GaIrSr in C2/m, No. 12 was studied in DFT-r2SCAN, where its energy above hull equals 46 meV/atom, its cohesive energy equals 4.48 eV/atom, its states at Fermi level equals 0.68 per eV per atom, its unenhanced Sommerfeld coefficient equals 4.83 mJ/(mol K²), its density equals 8.48 g/cm³ and its formation energy with spin-orbit coupling equals -0.550 eV/atom.
Within DFT-r2SCAN, monoclinic Al13Co4 in C2/m, No. 12 is found to have an energy above hull of 5 meV/atom, a cohesive energy of 4.20 eV/atom, a states at Fermi level of 0.31 per eV per atom, an unenhanced Sommerfeld coefficient of 12.2 mJ/(mol K²) and a density of 4.09 g/cm³. In the lab, Al13Co4 (orthorhombic, Pmn21) shows a density of 3.962 g/cm³ (single crystal).
SnCdCa in P-62m, No. 189 was studied in DFT-r2SCAN, where its energy above hull equals 14 meV/atom, its cohesive energy equals 2.72 eV/atom, its states at Fermi level equals 0.11 per eV per atom, its unenhanced Sommerfeld coefficient equals 0.75 mJ/(mol K²), its density equals 5.67 g/cm³ and its formation energy with spin-orbit coupling equals -0.586 eV/atom.
a Pt5Mo(10-10) slab in P-62m, No. 189 (4.1 Å thick layer) was studied in PBEsol+DMFT, where its electronic heat capacity coefficient γ equals 25.686 mJ/(mol K²).